{"compound": "MgTiRhTl intermetallic", "space_group": "F-43m, cubic", "method": "PET-OMat-S+D3(BJ) (machine-learned potential)", "unit-cell volume [Å³]": 266.1, "number of atoms in the cell": 16}
{"compound": "NbCuNi6", "space_group": "Cmmm", "method": "SevenNet-l3i5 (machine-learned potential)", "unit-cell volume (16 atoms) [Å³]": 187.1}
{"compound": "B2BaO5Zn", "space_group": "C2, monoclinic", "method": "PBE", "unit-cell volume (Z = 2) [Å³]": 247.0}
{"compound": "Fr2NpBr6 (francium neptunium bromide)", "space_group": "Fm-3m, cubic", "method": "r²SCAN+U", "unit-cell volume (36 atoms) [Å³]": 1444}